Formula  Space group  Functional  Volume of the unit cell [Å³]  Number of formula units Z
AcTh2PS4  #14  r2SCAN+rVV10  777.3  4